Calculated properties

[Boltzmann equation in r²SCAN+U] strontium copper oxide (Sr4Cu2O7) in P21/c: wave-like tunneling fraction of the lattice thermal conductivity at 300 K from the Boltzmann transport equation with r2SCAN+U = 10.40 %, lattice thermal conductivity anisotropy κ_max/κ_min at 300 K (r2SCAN+U, BTE) = 1.34, smallest principal value of the lattice thermal conductivity tensor at 300 K from the Boltzmann transport equation with r²SCAN+U = 3.31 W m⁻¹ K⁻¹, mean phonon Γ/ω at 300 K (r2SCAN+U BTE) = 2.88 %, average lattice thermal conductivity at 300 K from the Boltzmann transport equation with r2SCAN+U = 3.77 W m⁻¹ K⁻¹
[Boltzmann equation in r²SCAN+U] MgAl2O4 spinel in Fd-3m: wave-like tunneling fraction of the lattice thermal conductivity at 300 K from the Boltzmann transport equation with r2SCAN+U = 3.38 %, lattice thermal conductivity anisotropy κ_max/κ_min at 300 K (r2SCAN+U, BTE) = 1.00, smallest principal value of the lattice thermal conductivity tensor at 300 K from the Boltzmann transport equation with r²SCAN+U = 35.91 W m⁻¹ K⁻¹, mean phonon Γ/ω at 300 K (r2SCAN+U BTE) = 0.77 %, isotropically averaged lattice contribution to the thermal conductivity at 300 K (DFT+U, r2SCAN functional) = 35.91 W m⁻¹ K⁻¹ [expt.: thermal conductivity 15 W/(m K) (ceramic)]